Calculated properties

r²SCAN+rVV10 with independent particles and HSE06's gap, where absorption reaches 1 per μm predicts that DySb3S6 in #11 (remark: by direct transitions alone, 0.09 eV above the indirect gap) has a photon energy at which the absorption coefficient reaches 1 μm⁻¹ of 1.62 eV.

an independent-particle absorption spectrum (r²SCAN, shifted to G0W0's gap) predicts that MoAl2O6 in #136 (remark: 0.89 eV above the gap) has a photon energy at which the absorption coefficient reaches 1 μm⁻¹ of 3.38 eV.